When YAl₃ (yttrium trialuminide) (space group R3̄m, rhombohedral) is calculated with DFT-PBEsol, the mean linear thermal expansion coefficient at 300 K is 13.55 10⁻⁶/K, the mean Grüneisen parameter at 300 K is 1.650, the heat capacity at constant pressure at 300 K is 93.72 J/(mol K) and the entropy at 298.15 K is 107.04 J/(mol K). When CuAuF4 (space group P-1) is calculated with DFT-r2SCAN, the isochoric heat capacity (50 K) is 37.8 J/(mol K), the isochoric heat capacity (100 K) is 73.8 J/(mol K), the isochoric heat capacity (200 K) is 114.6 J/(mol K), the isochoric heat capacity (298 K) is 130.8 J/(mol K), the isochoric heat capacity (600 K) is 144.6 J/(mol K) and the isochoric heat capacity (1000 K) is 147.6 J/(mol K). We ran DFT-r2SCAN on Ti2Mo4Al3C3 (space group C2/c) and found that its energy above hull is 100 meV/atom, its cohesive energy is 5.90 eV/atom, its states at Fermi level is 0.43 per eV per atom, its unenhanced Sommerfeld coefficient is 12.1 mJ/(mol K²) and its density is 6.21 g/cm³. We ran DFT-r2SCAN on Ni₁₇S₁₈ (space group R3̄m, rhombohedral) and found that its energy above hull is 22 meV/atom, its cohesive energy is 4.24 eV/atom, its states at Fermi level is 0.35 per eV per atom, its unenhanced Sommerfeld coefficient is 28.7 mJ/(mol K²) and its density is 5.27 g/cm³. We ran DFT-r2SCAN on Ca₄GaP (space group P4/mmm, tetragonal) and found that its energy above hull is 40 meV/atom, its cohesive energy is 3.16 eV/atom, its states at Fermi level is 0.30 per eV per atom, its unenhanced Sommerfeld coefficient is 4.26 mJ/(mol K²) and its density is 2.43 g/cm³. We ran DFT-r2SCAN on GdIn (space group P4/mmm, tetragonal) and found that its energy above hull is 0.0 meV/atom, its cohesive energy is 3.82 eV/atom, its states at Fermi level is 0.60 per eV per atom, its unenhanced Sommerfeld coefficient is 2.84 mJ/(mol K²) and its density is 8.40 g/cm³. We ran DFT-r2SCAN on Y₃Rh₈Sn (space group R3m, rhombohedral) and found that its energy above hull is 45 meV/atom, its cohesive energy is 5.56 eV/atom, its states at Fermi level is 0.71 per eV per atom, its unenhanced Sommerfeld coefficient is 20.0 mJ/(mol K²), its density is 9.65 g/cm³ and its formation energy with spin-orbit coupling is -0.633 eV/atom. We ran DFT-r2SCAN on amorphous Ni52Si29Nb19 (remark: a learned potential made the glass) and found that its vibrational entropy at 300 K is 3.31 k_B per atom and its zero-point energy is 41.7 meV/atom. When Sr₂MgIr₂ (space group Immm, orthorhombic) is calculated with DFT-r2SCAN, the energy above hull is 46 meV/atom, the cohesive energy is 4.21 eV/atom, the states at Fermi level is 0.54 per eV per atom, the unenhanced Sommerfeld coefficient is 6.35 mJ/(mol K²), the density is 8.09 g/cm³ and the formation energy with spin-orbit coupling is -0.290 eV/atom. We ran r2SCAN+rVV10 on amorphous La72Al28 oxide (remark: a learned potential made the glass) and found that its vibrational entropy at 300 K is 2.84 k_B per atom and its zero-point energy is 59.5 meV/atom. We ran DFT-r2SCAN on Y₂Pd₄In₃ (space group Cmce, orthorhombic) and found that its energy above hull is 59 meV/atom, its cohesive energy is 4.31 eV/atom, its states at Fermi level is 0.51 per eV per atom, its unenhanced Sommerfeld coefficient is 10.71 mJ/(mol K²) and its density is 8.60 g/cm³. When Ni₀.₃₈Co₀.₃Fe₀.₂B₀.₁₂ metallic glass is calculated with DFT-r2SCAN (remark: a learned potential made the glass; some cells are partly ordered), the vibrational entropy at 300 K is 3.31 k_B per atom and the zero-point energy is 43.0 meV/atom. When Pd₄Cu₃In₂ (space group C2/m, monoclinic) is calculated with DFT-r2SCAN, the energy above hull is 56 meV/atom, the cohesive energy is 3.99 eV/atom, the states at Fermi level is 0.32 per eV per atom, the unenhanced Sommerfeld coefficient is 6.75 mJ/(mol K²) and the density is 10.46 g/cm³. We ran PBEsol+DMFT on Ta3Cr2MoCo3Pt3 (space group P-1) and found that its electronic heat capacity coefficient γ is 41.40 mJ/(mol K²). When SrCo₂Al₅ (space group Immm, orthorhombic) is calculated with DFT-r2SCAN, the energy above hull is 99 meV/atom, the cohesive energy is 3.98 eV/atom, the states at Fermi level is 0.58 per eV per atom, the unenhanced Sommerfeld coefficient is 10.96 mJ/(mol K²) and the density is 4.04 g/cm³. When AgZr₄Se₈ (space group R3̄m, rhombohedral) is calculated with r2SCAN+rVV10, the energy above hull is 65 meV/atom, the cohesive energy is 5.13 eV/atom, the states at Fermi level is 0.38 per eV per atom, the unenhanced Sommerfeld coefficient is 11.7 mJ/(mol K²) and the density is 5.56 g/cm³. When Ba2LuBiO6 (space group R-3) is calculated with DFT-r2SCAN, the vibrational entropy (50 K) is 29 J/(mol K), the vibrational entropy (100 K) is 90 J/(mol K), the vibrational entropy (200 K) is 197 J/(mol K), the vibrational entropy (298 K) is 276 J/(mol K), the vibrational entropy (600 K) is 435 J/(mol K) and the vibrational entropy (1000 K) is 559 J/(mol K). When Ru2Co2NiRh (space group Pmm2) is calculated with PBEsol+DMFT, the electronic heat capacity coefficient γ is 51.792 mJ/(mol K²). When ScMgZrIn (space group Pmmm) is calculated with DFT-r2SCAN, the energy above hull is 19 meV/atom, the cohesive energy is 3.76 eV/atom, the states at Fermi level is 0.47 per eV per atom, the unenhanced Sommerfeld coefficient is 4.40 mJ/(mol K²) and the density is 5.14 g/cm³. We ran DFT-r2SCAN on Ca2Pt2Sn (space group C2/c) and found that its energy above hull is 0.0 meV/atom, its cohesive energy is 4.78 eV/atom, its states at Fermi level is 0.50 per eV per atom, its unenhanced Sommerfeld coefficient is 5.95 mJ/(mol K²), its density is 8.66 g/cm³ and its formation energy with spin-orbit coupling is -0.997 eV/atom. When Tm₂Mn₃Si₅ (space group P4/mnc, tetragonal) is calculated with DFT-r2SCAN, the energy above hull is 0.0 meV/atom, the states at Fermi level is 0.42 per eV per atom, the unenhanced Sommerfeld coefficient is 9.9 mJ/(mol K²), the density is 7.09 g/cm³ and the net moment without 4f moments is 1.68 μB per formula unit. When Cu₃ScAl₂O₆ (space group C2/m, monoclinic) is calculated with DFT-r2SCAN, the mean linear thermal expansion coefficient at 300 K is 5.075 10⁻⁶/K, the mean Grüneisen parameter at 300 K is 0.901, the heat capacity at constant pressure at 300 K is 220.3 J/(mol K) and the entropy at 298.15 K is 217.0 J/(mol K). We ran DFT-r2SCAN on Ti₂Co₃Si₂ (space group R3m, rhombohedral) and found that its energy above hull is 48 meV/atom, its cohesive energy is 5.37 eV/atom, its states at Fermi level is 0.50 per eV per atom, its unenhanced Sommerfeld coefficient is 8.19 mJ/(mol K²) and its density is 6.22 g/cm³. We ran DFT-r2SCAN on Zr₂Rh₂Zn (space group Immm, orthorhombic) and found that its energy above hull is 74 meV/atom, its cohesive energy is 5.46 eV/atom, its states at Fermi level is 0.82 per eV per atom, its unenhanced Sommerfeld coefficient is 9.70 mJ/(mol K²) and its density is 8.57 g/cm³.